Calculated properties

TmCo₃P₂ (No. 59) / r2SCAN / energy above the convex hull 1 meV/atom / DOS at the Fermi level 0.43 per eV per atom / band-structure Sommerfeld coefficient γ_band 6.06 mJ/(mol K²) / crystallographic density Dx 8.92 g/cm3 / total moment (4f moments not included) 1.08 μB per formula unit
YFe₄Sb₁₂ (No. 204) / r2SCAN / energy above the convex hull 88 meV/atom / atomisation energy per atom 3.21 eV/atom / DOS at the Fermi level 0.22 per eV per atom / band-structure Sommerfeld coefficient γ_band 8.8 mJ/(mol K²) / crystallographic density Dx 7.65 g/cm3 / E_form (SOC) -0.074 eV/atom
ErCr₂Si₂ (No. 139) / r2SCAN / energy above the convex hull 0.0 meV/atom / DOS at the Fermi level 0.42 per eV per atom / band-structure Sommerfeld coefficient γ_band 5.00 mJ/(mol K²) / crystallographic density Dx 6.55 g/cm3 / total moment (4f moments not included) 0.00 μB per formula unit
Ba₅O₄ (No. 87) / r²SCAN+rVV10 / energy above the convex hull 62 meV/atom / atomisation energy per atom 4.96 eV/atom / DOS at the Fermi level 0.31 per eV per atom / band-structure Sommerfeld coefficient γ_band 6.66 mJ/(mol K²) / crystallographic density Dx 5.80 g/cm3